| compound | space group | theory | result |
|---|---|---|---|
| Au$_2$CsH$_6$Rb | I-4m2, no. 119 | BLYP | unit cell volume (20 atoms) 413.9 Å³; volume per atom 20.69 Å³ |
| Al$_2$H$_6$B$_3$C$_3$P$_5$O$_{20}$ | Cc, no. 9 | DFT-HSE06 | conventional cell volume 1727 Å³; number of atoms in the cell 156 |
| CoNb | Pnma, no. 62 | DFT-PBEsol | unit cell volume (Z = 8) 218.2 Å³ |
| Na2LaInF8 | #47 | DFT-r2SCAN | unit-cell volume (12 atoms) 162.0 Å³ |
| O$_6$V$_5$ | C2/m, no. 12 | DFT-r2SCAN | volume of the unit cell 219.8 Å³; number of atoms in the cell 22 |
| B2 LiMg | Pm-3m | DFT-r2SCAN | volume of the unit cell 40.40 Å³; number of atoms in the cell 2 |
| IrRu | Pmma, no. 51 | OFR2 | volume of the conventional unit cell (Z = 2) 55.06 Å³ |
| CuMnNiO$_4$ | Imma, no. 74 | r2SCAN+U | unit-cell volume (28 atoms) 282.2 Å³ |
| CoGeNa$_2$O$_4$ | Pmn2$_1$, no. 31 | r2SCAN+U | conventional cell volume 212.6 Å³; number of atoms in the cell 16 |
| Ba3PBi | P63/mmc | PBE+D4 | unit cell volume (Z = 2) 415.2 Å³; volume per atom 41.52 Å³ |
| Al$_3$MoSc$_2$ | R-3m, no. 166 | DFT-PBEsol | volume of the unit cell (hexagonal axes, 18 atoms) 319.3 Å³; volume per atom 17.74 Å³ |
| GePd$_2$ | Pnma, no. 62 | DFT-PBE | volume of the unit cell (Z = 4) 186.9 Å³ |
| NaNbO$_2$ | P6$_3$/mmc, no. 194 | DFT (LDA) | unit cell volume (Z = 2) 85.49 Å³ |
| Heusler Co$_2$GeTi | - | DFT-r2SCAN | unit cell volume (Z = 4) 195.4 Å³; volume per atom 12.22 Å³ |
| Cd$_3$HgSe$_4$ | P6$_3$mc, no. 186 | r2SCAN+rVV10 | unit cell volume 457.0 Å³; number of formula units Z 2; volume per atom 28.56 Å³ |
| As$_2$U | Pnma, no. 62 | DFT-PBEsol | unit cell volume (12 atoms) 247.7 Å³; volume per atom 20.64 Å³ |